Computed values

We ran HSE on PtY6I10 (space group P-1) and found that its computed VBM–CBM gap is 1.09 eV.